Calculated properties

Al₂Mg₇Ba₃ (R3̄m) by r2SCAN => density ρ 2.93 g/cm³
PbCdSe2 (C2/m) by r2SCAN => density ρ 7.579 g/cm³, average nearest-neighbour interatomic distance 2.910 Å, a 13.86 Å, cell parameter along the b axis 4.190 Å, unit-cell parameter c 7.312 Å, angle β between the conventional lattice vectors a and c 99.87 °
47.9ZnO–22.7In₂O₃–29.4HfO₂ glass (mol%) by r²SCAN+rVV10 (remark: a learned potential made the glass) => density ρ 7.182 g/cm³, elastic modulus 112.215 GPa, mean coordination of the cations 5.222, bond length averaged over all bonds 2.089 Å, formation energy E_f -2.251 eV per atom
glassy W₇₂Ti₂₈ by r2SCAN (remark: a learned potential made the glass) => density ρ 14.650 g/cm³, mean coordination number ⟨r⟩ 12.832, bond length averaged over all bonds 2.894 Å, formation energy E_f 0.281 eV per atom
Ru₄CaSrP₄ (Cmmm) by PBEsol => density ρ 6.593 g/cm³, average nearest-neighbour interatomic distance 2.488 Å, a 5.710 Å, cell parameter along the b axis 10.12 Å, unit-cell parameter c 5.714 Å, average distance from Sr to its 16 nearest neighbors 3.211 Å
Ge₆Te₇₈Se₁₆ glass by r²SCAN+rVV10 => density ρ 5.481 g/cm³, elastic modulus 18.557 GPa, mean coordination number ⟨r⟩ 2.320, bond length averaged over all bonds 2.734 Å, formation energy E_f 0.081 eV per atom
glassy Co₆₀B₂₅Ti₁₅ by r2SCAN (remark: a learned potential made the glass) => density ρ 7.438 g/cm³, formation energy E_f -0.150 eV per atom
amorphous Hf40Ba34La26 oxide by r²SCAN+rVV10 (remark: a learned potential made the glass) => density ρ 6.96 g/cm³
78.6In₂O₃–10.7SiO₂–10.7SnO₂ glass (mol%) by r²SCAN+rVV10 (remark: a learned potential made the glass) => density ρ 6.59 g/cm³
ordered SnS₁.₅Se₀.₅ (C2/m) by r²SCAN+D3(BJ) => density ρ 4.721 g/cm³, average nearest-neighbour interatomic distance 2.581 Å, a 16.15 Å, cell parameter along the b axis 3.703 Å, unit-cell parameter c 12.45 Å, angle β between the conventional lattice vectors a and c 128.8 °
SnMnSr (P4/nmm) by r2SCAN => density ρ 5.15 g/cm³, energy relative to the most stable decomposition products -13 meV atom⁻¹, cohesive energy 3.30 eV per atom
BiSmS₃ (Pnma) by r2SCAN => density ρ 6.22 g/cm³, energy relative to the most stable decomposition products 10 meV atom⁻¹
AlCoY₃S₇ (P6₃) by r2SCAN => density ρ 3.91 g/cm³
Ru₄HgAg₃O₁₂ (P1) by r2SCAN => density ρ 7.12 g/cm³, cohesive energy 4.20 eV per atom
58SiO₂–30GeO₂–12ZrO₂ glass (mol%) by r²SCAN+rVV10 (remark: a learned potential made the glass; the cells have voids) => density ρ 2.98 g/cm³
Ru₄Mo₃Nb (P6̄m2) by PBEsol => density ρ 11.19 g/cm³, average nearest-neighbour interatomic distance 2.687 Å, a 2.755 Å, unit-cell parameter c 17.72 Å, Nb-site bond length averaged over the 12 nearest neighbours 2.790 Å
amorphous Si20S80 by r²SCAN+rVV10 (remark: a learned potential made the glass) => density ρ 1.867 g/cm³, elastic modulus 8.596 GPa, mean coordination number ⟨r⟩ 2.397, bond length averaged over all bonds 2.113 Å, formation energy E_f -0.348 eV per atom
Fe2GeO5 (Pnnm) by r²SCAN+U => density ρ 4.28 g/cm³, energy relative to the most stable decomposition products 22 meV atom⁻¹
VMn5Ga2 (I4/mmm) by r2SCAN => density ρ 6.74 g/cm³
ZnLuGaSe2STe (P1) by PBEsol => density ρ 5.698 g/cm³, average nearest-neighbour interatomic distance 2.408 Å, a 6.142 Å, cell parameter along the b axis 6.163 Å, unit-cell parameter c 6.424 Å, Lu-site bond length averaged over the 4 nearest neighbours 2.752 Å
Ga2V4O9 (C2/c) by r²SCAN+U => density ρ 5.38 g/cm³, energy relative to the most stable decomposition products 34 meV atom⁻¹
Mg₃Hg₂STe₂Se₂ (Pm) by r2SCAN => density ρ 5.181 g/cm³, average nearest-neighbour interatomic distance 2.615 Å, a 7.570 Å, cell parameter along the b axis 4.387 Å, unit-cell parameter c 17.91 Å, angle β between the conventional lattice vectors a and c 97.82 °
Ge₂₅Se₅₅Te₂₀ glass by r²SCAN+rVV10 (remark: a learned potential made the glass) => density ρ 4.43 g/cm³
Ce₄Si₃S₁₂ (R3c) by r2SCAN => density ρ 3.97 g/cm³, energy relative to the most stable decomposition products 13 meV atom⁻¹, cohesive energy 5.11 eV per atom [lab value: density 4.028 g/cm³ (trigonal, X-ray density)]
ZnSnN2 (Pmc21) by r2SCAN => density ρ 6.55 g/cm³, energy relative to the most stable decomposition products -70 meV atom⁻¹, cohesive energy 3.67 eV per atom
40.8Al₂O₃–59.2MgO glass (mol%) by r²SCAN+rVV10 (remark: a learned potential made the glass) => density ρ 3.076 g/cm³, elastic modulus 139.577 GPa, mean coordination of the cations 4.639, bond length averaged over all bonds 1.903 Å, formation energy E_f -3.108 eV per atom
Be₂CaSrO₄ (I4̄) by r²SCAN+rVV10 => density ρ 4.10 g/cm³, energy relative to the most stable decomposition products 194 meV atom⁻¹, cohesive energy 5.82 eV per atom
Bi₄Ba₈O₁₇ (I4mm) by r2SCAN => density ρ 6.82 g/cm³
BiSnGa (I4mm) by r2SCAN => density ρ 8.16 g/cm³, energy relative to the most stable decomposition products 234 meV atom⁻¹, cohesive energy 2.58 eV per atom, density of states at the Fermi level 0.46 per eV per atom
Y2Ni3RhP4 (P-4m2) by r2SCAN => density ρ 6.60 g/cm³
Al₂CoFe (P4/mmm) by r2SCAN => density ρ 5.88 g/cm³, energy relative to the most stable decomposition products 15 meV atom⁻¹, cohesive energy 4.52 eV per atom, density of states at the Fermi level 0.26 per eV per atom
SnIrNiMnV₄ (P4/nmm) by r2SCAN => density ρ 9.28 g/cm³, energy relative to the most stable decomposition products 109 meV atom⁻¹, cohesive energy 4.90 eV per atom, density of states at the Fermi level 0.51 per eV per atom